At the r2SCAN with HSE06 band edges level, Sn vacancy in MgBeSn2P4 (space group I-4) (site 2d at 0 0.5 0.75) (remark: further charges may be stable) shows a number of unpaired electrons per defect of charge +2 of 0.00, a number of unpaired electrons per defect of charge +1 of 1 and a number of unpaired electrons per defect of charge 0 of 0.00. At the r2SCAN with HSE06 band edges level, a Bi-on-Ba antisite defect (BiBa) in monoclinic BiBa2SbO6 (space group C2/m) (remark: further charges may be stable) shows a number of unpaired electrons per defect of charge +1 of 0.00 and a number of unpaired electrons per defect of charge 0 of 1.